We ran r²SCAN + SOC on Ni3VSeS3 (R3m) and found that its orbital moments (spins along c, Ni) is 0.054 μB and its orbital moments (spins along a, Ni) is 0.051 μB. When stannite Cu2CoSiS4 is calculated with DFT (r2SCAN), the shear modulus is 38.2 GPa, the Young's modulus is 100 GPa, the Poisson ratio is 0.31, the density is 4.04 g/cm³, the hydrostatic bulk modulus is 88.4 GPa and the universal anisotropy index is 0.76. Experimentally, it has a density of 3.9764 g/cm³ (tetragonal, calculated from X-ray cell). We ran r²SCAN+rVV10 and r²SCAN on NaTbSe2 (R-3m) and found that its strongest infrared line is 147 cm-1, its strongest infrared line's intensity is 522 km/mol, its total infrared intensity is 908 km/mol and its highest polar longitudinal frequency is 224 cm-1. We ran mBEEF on Ta5NbC3 (Cm) and found that its volume is 13.5 Å³ per atom. We ran r²SCAN+rVV10 on Cs2P3 (Fddd) and found that its energy above hull is 0.0 meV/atom, its cohesive energy is 3.06 eV/atom and its density is 3.39 g/cm³. When Ga7P3Bi2Sb2 (R3m) (in the unit cell of In7P3Bi2Sb2) is calculated with DFT (LDA), the density of states within about 0.4 eV of the Fermi level is 0.180 states/eV per atom. We ran rMS-RPBEl on Ga4AlP5 (R3m) and found that its hole mass (harmonic mean over directions) is 0.254 m_e. We ran MACE-MPA-0 (machine-learned potential) on Ba2Sb2O7 (Imma) (in the unit cell of Sr2Sb2O7) and found that its lowest optical phonon at the zone centre (negative if imaginary) is 49.25 cm⁻¹. We ran DFT (r2SCAN) on K3LiAs2O7 (C222_1) and found that its nearest neighbours (As–O) is 1.67 Å, its nearest neighbours (Li–O) is 1.98 Å and its nearest neighbours (K–O) is 2.66 Å. When MgY2FeO6 (C2/m) (under an applied pressure of 6 GPa) is calculated with PBEsol+U+SOC, the net moment is 0.20 μB per atom. We ran r²SCAN+U on the neutral vanadium vacancy (Vac_V) in TiV2O4 (Fd-3m) (vanadium chemical potential at its upper limit) and found that its change of net moment is 1 μB. We ran DFT (r2SCAN) on AgAuZn (P6_3/mmc) and found that its elastic constant (C11) is 172 GPa, its elastic constant (C12) is 123 GPa, its elastic constant (C13) is 79.1 GPa, its elastic constant (C33) is 170 GPa and its elastic constant (C44) is 20.9 GPa.